NpHI2 (space group Cm, monoclinic)
functional: r2SCAN+rVV10
E_above_hull: 0.0 meV atom⁻¹
cohesive energy Ec: 3.76 eV/atom
crystallographic density Dx: 7.26 g/cm^3
spin-orbit-corrected formation energy per atom: -1.159 eV/atom

Cs3Ce2PaSe6 (space group C2/m, monoclinic)
functional: r2SCAN+rVV10
E_above_hull: 9 meV atom⁻¹
cohesive energy Ec: 4.70 eV/atom
crystallographic density Dx: 5.58 g/cm^3
spin-orbit-corrected formation energy per atom: -1.856 eV/atom

ZnMoTeO6 (space group P21212, orthorhombic)
functional: r2SCAN+rVV10
E_above_hull: 13 meV atom⁻¹
cohesive energy Ec: 4.74 eV/atom
crystallographic density Dx: 5.52 g/cm^3
spin-orbit-corrected formation energy per atom: -1.706 eV/atom
measured: density = 5.412 g/cm³ (orthorhombic, from X-ray cell)

CsPdCr2O8 (space group P-3, trigonal)
functional: DFT (r2SCAN)
E_above_hull: 18 meV atom⁻¹
cohesive energy Ec: 4.48 eV/atom
crystallographic density Dx: 3.99 g/cm^3

RbNa2PSe4 (space group P-421c, tetragonal)
functional: r2SCAN+rVV10
E_above_hull: 0.0 meV atom⁻¹
cohesive energy Ec: 3.14 eV/atom
crystallographic density Dx: 3.71 g/cm^3

orthoferrite YbFeO3 (space group Pnma)
functional: r2SCAN+U
E_above_hull: 16 meV atom⁻¹
crystallographic density Dx: 8.33 g/cm^3
spin-orbit-corrected formation energy per atom: -2.657 eV/atom
measured: density = 8.35 g/cm³ (orthorhombic)

K3Ca2TaO6 (space group C2/m)
functional: DFT (r2SCAN)
E_above_hull: 0.0 meV atom⁻¹
cohesive energy Ec: 5.36 eV/atom
crystallographic density Dx: 4.40 g/cm^3
spin-orbit-corrected formation energy per atom: -2.715 eV/atom

Cd3PtO2(BO3)2 (space group C2/m, monoclinic)
functional: DFT (r2SCAN)
E_above_hull: 0.0 meV atom⁻¹
cohesive energy Ec: 4.80 eV/atom
crystallographic density Dx: 6.95 g/cm^3
spin-orbit-corrected formation energy per atom: -1.666 eV/atom

Cs2LiPuI5 (space group Cmc21, orthorhombic)
functional: r2SCAN+U
E_above_hull: 0.0 meV atom⁻¹
crystallographic density Dx: 4.55 g/cm^3

K2Er2NpSe6 (space group C2/m, monoclinic)
functional: r2SCAN+rVV10
remark: 4f levels left out
E_above_hull: 20 meV atom⁻¹
crystallographic density Dx: 5.56 g/cm^3
M_tot (excl. 4f): 0.00 μB per formula unit

CdS (space group R3m)
functional: r2SCAN+rVV10
E_above_hull: 0.0 meV atom⁻¹
cohesive energy Ec: 2.99 eV/atom
crystallographic density Dx: 4.79 g/cm^3
measured: CdS (P63mc): cohesive energy = 538 kJ/mol, or 2.79 eV per atom (heats of formation); CdS (greenockite, hexagonal, P63mc): density = 4.82 g/cm³

Ga4Se3 (space group Pnnm)
functional: DFT (r2SCAN)
E_above_hull: 110 meV atom⁻¹
cohesive energy Ec: 3.19 eV/atom
crystallographic density Dx: 5.24 g/cm^3

Pb2CdO2I2 (space group C2/m, monoclinic)
functional: r2SCAN+rVV10
E_above_hull: 0.0 meV atom⁻¹
cohesive energy Ec: 3.41 eV/atom
crystallographic density Dx: 7.59 g/cm^3
spin-orbit-corrected formation energy per atom: -1.022 eV/atom

Ra2LuTaO6 (space group Fm-3m)
functional: DFT (r2SCAN)
E_above_hull: 0.0 meV atom⁻¹
cohesive energy Ec: 6.64 eV/atom
crystallographic density Dx: 9.88 g/cm^3
spin-orbit-corrected formation energy per atom: -3.410 eV/atom

BaSrAg2As2 (space group P-3m1)
functional: r2SCAN+rVV10
E_above_hull: 0.0 meV atom⁻¹
cohesive energy Ec: 3.71 eV/atom
crystallographic density Dx: 6.33 g/cm^3

Bi2MnPdO6 (space group R3)
functional: r2SCAN+U
E_above_hull: 108 meV atom⁻¹
crystallographic density Dx: 8.69 g/cm^3
spin-orbit-corrected formation energy per atom: -1.202 eV/atom

FeSe (space group P2/c)
functional: r2SCAN+rVV10
E_above_hull: 27 meV atom⁻¹
cohesive energy Ec: 4.17 eV/atom
crystallographic density Dx: 5.32 g/cm^3
measured: FeSe (P4/nmm): cohesive energy = 707 kJ/mol (heats of formation), density = 6.7 g/cm³ (300 K)

NaInF3 (space group C2/m, monoclinic)
functional: DFT (r2SCAN)
E_above_hull: 33 meV atom⁻¹
cohesive energy Ec: 3.91 eV/atom
crystallographic density Dx: 4.12 g/cm^3

cubic inverse perovskite Ca3GeO
functional: DFT (r2SCAN)
E_above_hull: 0.0 meV atom⁻¹
cohesive energy Ec: 4.34 eV/atom
crystallographic density Dx: 3.33 g/cm^3

InVCl4 (space group C2/c, monoclinic)
functional: r2SCAN+U+rVV10
E_above_hull: 136 meV atom⁻¹
crystallographic density Dx: 3.25 g/cm^3

RbLi2TeI (space group I4mm, tetragonal)
functional: r2SCAN+rVV10
E_above_hull: 60 meV atom⁻¹
cohesive energy Ec: 2.94 eV/atom
crystallographic density Dx: 3.75 g/cm^3
spin-orbit-corrected formation energy per atom: -1.322 eV/atom

Zn2MnN3 (space group Cmc21, orthorhombic)
functional: DFT (r2SCAN)
E_above_hull: 40 meV atom⁻¹
cohesive energy Ec: 3.60 eV/atom
crystallographic density Dx: 5.64 g/cm^3

MgMoF6 (space group R-3, rhombohedral)
functional: r2SCAN+U
E_above_hull: 0.0 meV atom⁻¹
crystallographic density Dx: 3.67 g/cm^3

MgCd2I6 (space group C2/m, monoclinic)
functional: r2SCAN+rVV10
E_above_hull: 3 meV atom⁻¹
cohesive energy Ec: 2.34 eV/atom
crystallographic density Dx: 5.25 g/cm^3
spin-orbit-corrected formation energy per atom: -0.862 eV/atom